Simulation summary

* NbCo3Al2 (space group P4/mmm), under 10 GPa pressure: r²SCAN change in volume -4.300 %
* GaAl2As2Sb (space group I-4m2), under 3 GPa pressure: r²SCAN change in volume -4.026 %
* Si3C2Sn (space group P3m1), at 12 GPa: r²SCAN change in volume -7.707 %
* InAlSe2 (space group I-42d), under 0.5 GPa pressure: HSE change in volume -2.084 %